Simulation summary

## MgOS<sub>5</sub>V<sub>2</sub> (Cm)
r2SCAN meta-GGA results
remark: doubtful: the cell and its end members may not have kept one structure
enthalpy of mixing ΔH<sub>mix</sub> from the C2/m end members MgV<sub>2</sub>O<sub>6</sub> and MgV<sub>2</sub>S<sub>6</sub>: 40.46 meV atom⁻¹

## Hf3Zn11 (Immm)
r2SCAN meta-GGA results
electronic DOS at the Fermi energy: 0.41 per eV per atom